First-principles data

1. triclinic Zr3TiMn8 (P1): r2SCAN meta-GGA energy above the convex hull 25 meV/atom, cohesive energy Ec 4.10 eV/atom, DOS at the Fermi level 0.80 per eV per atom, band value of the electronic specific heat coefficient 22.8 mJ/(mol K²), ρ 6.56 g/cm^3
2. Ru4Co5 (I4/mmm): PBEsol+DMFT γ 54.315 mJ/(mol K²)
3. monoclinic Na3Cr2USe6 (C2/m): r2SCAN meta-GGA energy above the convex hull 17 meV/atom, cohesive energy Ec 3.83 eV/atom, DOS at the Fermi level 0.09 per eV per atom, band value of the electronic specific heat coefficient 2.4 mJ/(mol K²), ρ 5.37 g/cm^3, formation energy with SOC -1.256 eV/atom
4. HfNi9Sn2 (P4/mmm): r2SCAN meta-GGA energy above the convex hull 5 meV/atom, cohesive energy Ec 4.81 eV/atom, DOS at the Fermi level 0.34 per eV per atom, band value of the electronic specific heat coefficient 9.6 mJ/(mol K²), ρ 10.41 g/cm^3, formation energy with SOC -0.252 eV/atom
5. trigonal AuNiSb2 (P-3m1): PBEsol+DMFT γ 4.432 mJ/(mol K²)
6. tetragonal TiPd12Au3 (P4/mmm): r2SCAN meta-GGA energy above the convex hull 15 meV/atom, cohesive energy Ec 4.24 eV/atom, DOS at the Fermi level 0.99 per eV per atom, band value of the electronic specific heat coefficient 37.3 mJ/(mol K²), ρ 12.95 g/cm^3, formation energy with SOC -0.231 eV/atom
7. Co0.74Ge0.13Sc0.13 metallic glass: r2SCAN meta-GGA (remark: a learned potential made the glass) lattice vibrational entropy at room temperature 3.76 k_B per atom, zero-point energy per atom 34.3 meV/atom
8. L10 NiPt (P4/mmm), [001]–[100] shear strain: +1.5%: PBEsol+DMFT γ 14.102 mJ/(mol K²); vs experimental value: unstrained Pt0.5Ni0.5 (alloy, disordered fcc, Fm-3m): Sommerfeld coefficient = 12.81 mJ/(mol K²) (polycrystal, disordered, low-temperature specific heat)
9. monoclinic Li3Mn2PuS6 (C2/m): r2SCAN meta-GGA energy above the convex hull 19 meV/atom, cohesive energy Ec 4.08 eV/atom, DOS at the Fermi level 0.31 per eV per atom, band value of the electronic specific heat coefficient 8.8 mJ/(mol K²), ρ 4.36 g/cm^3, formation energy with SOC -1.400 eV/atom
10. monoclinic Mg8IrGa2 (C2/m): r2SCAN meta-GGA energy above the convex hull 33 meV/atom, cohesive energy Ec 2.61 eV/atom, DOS at the Fermi level 0.30 per eV per atom, band value of the electronic specific heat coefficient 7.8 mJ/(mol K²), ρ 4.10 g/cm^3, formation energy with SOC -0.197 eV/atom
11. orthorhombic iron telluride (FeTe) (Cmme): r2SCAN+rVV10 S_vib(50 K) 11.6 J/(mol K), S_vib(100 K) 29.8 J/(mol K), S_vib(200 K) 57.8 J/(mol K), S_vib(298 K) 76.2 J/(mol K), S_vib(600 K) 110.2 J/(mol K), S_vib(1000 K) 135.6 J/(mol K)
12. hexagonal Co3SnGe2 (P6/mmm): r2SCAN meta-GGA energy above the convex hull 7 meV/atom, cohesive energy Ec 4.26 eV/atom, DOS at the Fermi level 0.32 per eV per atom, band value of the electronic specific heat coefficient 4.50 mJ/(mol K²), ρ 8.53 g/cm^3, formation energy with SOC -0.062 eV/atom
13. tetragonal La2Co2GeSi (P4mm): PBEsol+DMFT γ 30.084 mJ/(mol K²)
14. tetragonal CoPd12In3 (P4/mmm): r2SCAN meta-GGA energy above the convex hull 37 meV/atom, cohesive energy Ec 4.17 eV/atom, DOS at the Fermi level 0.78 per eV per atom, band value of the electronic specific heat coefficient 29.6 mJ/(mol K²), ρ 11.22 g/cm^3
15. cubic iron monoaluminide (FeAl) (Pm-3m), uniaxially strained by -1% along [110]: PBEsol+DMFT γ 11.322 mJ/(mol K²)
16. rhombohedral Sc2Te2Se (R-3m): r2SCAN+rVV10, harmonic, at constant volume harmonic vibrational heat capacity at 298 K calculated with r2SCAN 119.0 J/(mol K)
17. cubic MoMn2Si (Fm-3m): PET-OMAD-S (machine-learned potential) min. optical phonon freq. at Γ (imag. as negative) 190.2 cm^-1, mean linear expansion coefficient α at room temperature 7.771 10⁻⁶/K, macroscopic Grüneisen parameter at room temperature 1.982, heat capacity Cp at room temperature 89.20 J/(mol K), S(298.15 K) 93.08 J/(mol K)
18. monoclinic Sc6P2OS3 (C2/m): r2SCAN meta-GGA energy above the convex hull 104 meV/atom, cohesive energy Ec 5.65 eV/atom, DOS at the Fermi level 0.32 per eV per atom, band value of the electronic specific heat coefficient 9.1 mJ/(mol K²), ρ 3.60 g/cm^3
19. triclinic WCu (P-1): PET-MAD, harmonic, on a structure that the potential relaxed and DFT didn't upper-to-lower edge frequency ratio of the lowest phonon band gap (machine-learning potential, 1 if no gap) 1.05, vibrational zero-point energy calculated with a machine learning force field 28.8 meV/atom, MLIP vibrational entropy S_vib at 298 K 68.0 J/(mol K)
20. orthorhombic Ag2GeTe2Se (Cmc21): r2SCAN+rVV10 CV at 50 K 75.6 J/(mol K), CV at 100 K 117.0 J/(mol K), CV at 200 K 139.2 J/(mol K), CV at 298 K 144.6 J/(mol K), CV at 600 K 148.2 J/(mol K), CV at 1000 K 149.4 J/(mol K)
21. YRhGa4Al (P4/mmm): r2SCAN meta-GGA energy above the convex hull 76 meV/atom, cohesive energy Ec 4.10 eV/atom, DOS at the Fermi level 0.26 per eV per atom, band value of the electronic specific heat coefficient 4.20 mJ/(mol K²), ρ 6.58 g/cm^3
22. Zr5C4O (R-3m): r2SCAN, harmonic phonon entropy at 298 K calculated with r2SCAN 191 J/(mol K), largest vibrational wavenumber at the Brillouin-zone centre (r2SCAN, LO shift omitted) 641 cm^-1, wavenumber of the largest imaginary mode at the r²SCAN level (written as negative, 0 if absent) 0 cm^-1, r2SCAN frequency of the lowest optical mode at Γ (negative values denote imaginary frequencies) 87 cm^-1, average phonon frequency (r2SCAN) 341 cm^-1, phonon zero-point energy computed with the r2SCAN functional 63.4 meV/atom
23. Hf2IrZn (P4/mmm): r2SCAN meta-GGA energy above the convex hull 87 meV/atom, cohesive energy Ec 5.94 eV/atom, DOS at the Fermi level 0.49 per eV per atom, band value of the electronic specific heat coefficient 4.56 mJ/(mol K²), ρ 14.54 g/cm^3, formation energy with SOC -0.609 eV/atom
24. orthorhombic Ca4Pd3Cu (Pmm2): r2SCAN meta-GGA energy above the convex hull 18 meV/atom, cohesive energy Ec 3.62 eV/atom, DOS at the Fermi level 0.36 per eV per atom, band value of the electronic specific heat coefficient 6.72 mJ/(mol K²), ρ 4.83 g/cm^3